orthorhombic barium bismuth vanadium oxide Ba2BiVO6 [Cmc21], conduction electrons
functional: HSE06 + spin-orbit coupling
(PF/τ)_max (300 K): 10 ×10¹⁰ W/(m K² s)
(PF/τ)_max (600 K): 17 ×10¹⁰ W/(m K² s)
(PF/τ)_max (900 K): 20 ×10¹⁰ W/(m K² s)

rhombohedral zirconium aluminum oxide Zr6AlO [R-3]
functional: r2SCAN
electric field gradient V_zz at Zr: 1.67 ×10²¹ V/m²
EFG asymmetry parameter η at the Zr site: 0.87
magnitude of e²qQ/h at the Zr site: 7.10 MHz
highest pure quadrupole resonance frequency of zirconium: 1.92 MHz
electric field gradient V_zz at Al: 0.93 ×10²¹ V/m²
EFG asymmetry parameter η at the Al site: 0.00

triclinic CrSiF6 [P-1]
functional: r2SCAN+U
magnetic moment at the Cr site: 3.19 μ_B

tetragonal cesium mercury tin chloride Cs2Hg2SnCl4 [I4/mmm]
functional: r2SCAN+rVV10
⟨V_Bader⟩(Cs): 36.3 Å³
⟨V_Bader⟩(Hg): 31.8 Å³
⟨V_Bader⟩(Sn): 20.8 Å³
⟨V_Bader⟩(Cl): 31.7 Å³

cubic IrP3(100) grown on tetragonal SrTiN2(001)
functional: r2SCAN+rVV10 with HSE06 band edges
valence band discontinuity ΔE_v (positive if higher in IrP3): 1.02 eV
conduction band discontinuity ΔE_c (positive if higher in IrP3): -0.20 eV

Ba2Pt4Sn3Bi [P-4m2]
functional: r2SCAN
shortest Pt–Sn bond length: 2.69 Å
shortest Pt–Bi bond length: 2.79 Å
shortest Ba–Pt bond length: 3.54 Å

rhombohedral aluminum vanadium oxide AlVO3 [R-3]
functional: r2SCAN+U
shear modulus G: 114.6 GPa
Young's modulus of elasticity: 297 GPa

C49 HfSi2 [Cmcm], 300 K
functional: r2SCAN
median heat-carrier speed in the least thermally conductive direction: 2.5 km/s
median lifetime of heat-carrying phonons along the direction of lowest thermal conductivity: 42 ps

B20 RuGe, Se_Ru, 1 out of 16
functional: r2SCAN
substitution energy: 3.15 eV

rhombohedral potassium neodymium sulfide KNdS2 [R-3m], F_S
functional: r2SCAN+rVV10 with HSE06 band edges
remark: 4f levels left out
trap level E_t − E_v (+/0): 3.07 eV
trap depth E_c − E_t (+/0): 0.06 eV

chalcopyrite-type ZnSiP2, Rh_Si, with 12.5% rhodium
functional: HSE06
calculated largest gap near E_F: 0.510 eV
calculated E_gap (HOMO-LUMO): 0.000 eV
total magnetization of the cell: 1 μ_B
largest local spin magnetic moment μ_spin: 0.418 μ_B
expt.: undoped ZnSiP2 (chalcopyrite, I-42d): band gap = 2.17 eV

cubic ordered InAs0.75P0.25 [P-43m]
functional: r2SCAN+rVV10
shear modulus G: 29.8 GPa
Young's modulus of elasticity: 77.1 GPa
Poisson ratio: 0.29
ρ_calc: 5.41 g/cc
bulk modulus: 62.6 GPa
A_U: 0.69

tetragonal In-Bi compound InBi [P4/nmm]
functional: r2SCAN+rVV10
shear modulus G: 17 GPa
Young's modulus of elasticity: 45 GPa

Sr2Mg2P3 [C2/m], at 600 K
functional: r2SCAN
single-grain lattice thermal conductivity κ_l (a axis, 100 nm grain): 1.1 W/mK
phonon thermal conductivity in the b direction inside one 100 nm grain: 1.8 W/mK
intragranular κ_lat along the c axis (grain size 100 nm): 1.2 W/mK

rhombohedral sodium silver rhodium bromide Na2AgRhBr6 [R3]
functional: r2SCAN+rVV10
electron band mass: 1.30 m₀

monoclinic strontium manganese tantalum oxide SrMnTaO5 [C2/c]
functional: HSE06
calculated electronic band gap: 2.89 eV